| crystal | space group | case | method | Sommerfeld coefficient [mJ/(mol K²)] | expt. |
|---|---|---|---|---|---|
| antiperovskite Co3InN | - | - | PBEsol+DMFT | 35.755 | - |
| orthorhombic Co2C | Pnnm | ε_[001] = -0.8%, uniaxial | PBEsol+DMFT | 9.603 | - |
| trigonal Ti3VAl2N2 | P-3m1 | - | PBEsol+DMFT | 11.376 | - |
| orthorhombic Y2NiPdAs2 | Pmc2_1 | - | PBEsol+DMFT | 2.772 | - |
| TiAu2 | I4/mmm | +0.8% uniaxial strain along [100] | PBEsol+DMFT | 7.326 | - |
| Ti2InN MAX phase | - | - | PBEsol+DMFT | 7.408 | - |
| Co2B | I4/mcm | - | PBEsol+DMFT | 32.46 | Sommerfeld coefficient 13.401 mJ/(mol K²) |
| Ti3RuPt2Fe3Al3 | Imm2 | - | PBEsol+DMFT | 21.23 | - |
| LaNi9In2 | P4/mbm | (100) surface, 4.1 Å film | PBEsol+DMFT | 121.8 | - |
| VNi | P4/mmm | - | PBEsol+DMFT | 6.232 | - |
| tetragonal KRh2P2(101) surface | I4/mmm | 3.7 Å thick film | PBEsol+DMFT | 6.455 | - |
| cubic HfFe4Ni | F-43m | - | PBEsol+DMFT | 154.62 | - |
| CoNi5 | P4/mmm | - | PBEsol+DMFT | 132.66 | - |
| B11 TiAg | P4/nmm | ε_[110] = -1.6%, uniaxial | PBEsol+DMFT | 1.978 | - |
| tetragonal PdSe | P4_2/mmc | 6 GPa | PBEsol+DMFT | 0.778 | - |
| rhombohedral VGaO2 | R-3m | - | PBEsol+DMFT | 12.788 | - |
| tetragonal TiPtAl2 | P4/mmm | - | PBEsol+DMFT | 3.464 | - |
| ZrNbW | Imma | - | PBEsol+DMFT | 7.629 | - |
| orthorhombic Co2Zn2SnGe | Amm2 | (1,1) superlattice | PBEsol+DMFT | 11.910 | - |
| trigonal SrRuIrSe6 | P312 | - | PBEsol+DMFT | 9.216 | - |
| cubic TiCo | Pm-3m | - | PBEsol+DMFT | 9.536 | - |
| RuCoCu4Au3 | Imm2 | - | PBEsol+DMFT | 144.27 | - |
| hexagonal NbAl2 | P6/mmm | - | PBEsol+DMFT | 4.662 | - |
| CuFe2S3 | Pnma | (010) surface, 9.6 Å film | PBEsol+DMFT | 17.130 | - |